Computed values

- Cd2SnZn2Te5 (Imm2): MACE-MPA-0 (machine-learned potential) unit cell volume 718.3 Å³, number of atoms in the cell 20
- Sc2Rh2Zn (Immm): r2SCAN volume of the unit cell (Z = 2) 172.7 Å³, volume per atom 17.27 Å³
- NbCu$_{2}$Al$_{6}$ (Fmmm): PBEsol unit cell volume 534.4 Å³, number of formula units Z 4, volume per atom 14.84 Å³
- Ba2PbSnF8 (P4mm): PBE+D3(BJ) unit cell volume 214.0 Å³, number of atoms in the cell 12
- beta-K$_{3}$AlF$_{6}$: revPBE volume of the unit cell 1714 Å³, number of atoms in the cell 100
- CuTi2BSe2 (P3m1): r2SCAN volume of the conventional unit cell 95.52 Å³, number of atoms in the cell 6
- Cd$_{6}$STe$_{5}$ (C2/m): PBEsol volume of the conventional unit cell (Z = 2) 613.4 Å³, volume per atom 25.56 Å³
- Sb$_{2}$Co$_{2}$Al$_{2}$O$_{9}$ (Pbam): PBE+U unit-cell volume (30 atoms) 356.7 Å³, volume per atom 11.89 Å³
- Ge$_{2}$Sn (I4$_{1}$/amd): LDA unit cell volume (Z = 4) 310.7 Å³
- NbW$_{2}$ (Fd$\bar{3}$m): PET-OMAD-S (machine-learned potential) volume of the unit cell 410.5 Å³, number of atoms in the cell 24, volume per atom 17.10 Å³
- HfZrAl$_{6}$ (Cmcm): MACE-MPA-0 (machine-learned potential) unit cell volume 545.0 Å³, number of formula units Z 4
- Ta8Nb (I4/mmm): r2SCAN volume of the unit cell (18 atoms) 324.5 Å³
- NaO (Immm): PBE volume of the conventional unit cell (8 atoms) 110.2 Å³, volume per atom 13.78 Å³
- InGaO$_{3}$ (R3c): r²SCAN+D3(BJ) conventional cell volume (hexagonal axes, Z = 6) 329.5 Å³
- Ti3Fe (Pm-3n): HSE06 cell volume (Z = 2) 116.2 Å³
- Ra$_{3}$Au$_{2}$O$_{4}$Br$_{2}$ (I4/mmm): rev-vdW-DF2 volume of the unit cell 482.5 Å³, number of atoms in the cell 22